Computed values

LaAu6In2 (Immm) was studied in r2SCAN, where its mean Bader charge (La) equals 1.74 e, its mean Bader charge (Au) equals -0.56 e and its mean Bader charge (In) equals 0.81 e.
La12Co6Ga (Im-3) was studied in r2SCAN, where its mean Bader charge (La) equals 0.85 e, its mean Bader charge (Co) equals -1.31 e and its mean Bader charge (Ga) equals -1.74 e.